BaCu2Ni (space group R3m), on the lattice of BaIr2Ni
functional: r²SCAN
resistivity–mean free path product in the basal plane: 10.82 10⁻¹⁶ Ω m²
ρλ along the c-axis: 34.21 10⁻¹⁶ Ω m²

La2PSe (space group R-3m, #166)
functional: r²SCAN
resistivity–mean free path product in the basal plane: 19.78 10⁻¹⁶ Ω m²
ρλ along the c-axis: 23.38 10⁻¹⁶ Ω m²

Y2ScGaN (space group P4/mmm, #123)
functional: GGA-PBEsol
resistivity–mean free path product in the basal plane: 20.93 10⁻¹⁶ Ω m²
ρλ along the c-axis: 21.93 10⁻¹⁶ Ω m²
ν_VRH: 0.206
v_L (polycrystal): 6.191 km/s
polycrystalline transverse sound velocity: 3.769 km/s
Debye temperature from elastic wave velocities: 462.6 K

V4MoAl (space group P4/mmm, #123)
functional: GGA-PBEsol
resistivity–mean free path product in the basal plane: 10.73 10⁻¹⁶ Ω m²
ρλ along the c-axis: 16.33 10⁻¹⁶ Ω m²
ν_VRH: 0.360
v_L (polycrystal): 6.343 km/s
polycrystalline transverse sound velocity: 2.962 km/s
Debye temperature from elastic wave velocities: 415.6 K

MgSrAu2Zn2 (space group P-3m1, #164)
functional: GGA-PBEsol
resistivity–mean free path product in the basal plane: 9.981 10⁻¹⁶ Ω m²
ρλ along the c-axis: 21.80 10⁻¹⁶ Ω m²
ν_VRH: 0.325
v_L (polycrystal): 3.431 km/s
polycrystalline transverse sound velocity: 1.749 km/s
Debye temperature from elastic wave velocities: 212.9 K

Sr4SnP (space group P4/mmm, #123)
functional: GGA-PBEsol
resistivity–mean free path product in the basal plane: 41.20 10⁻¹⁶ Ω m²
ρλ along the c-axis: 33.26 10⁻¹⁶ Ω m²
ν_VRH: 0.270
v_L (polycrystal): 3.762 km/s
polycrystalline transverse sound velocity: 2.111 km/s
Debye temperature from elastic wave velocities: 212.2 K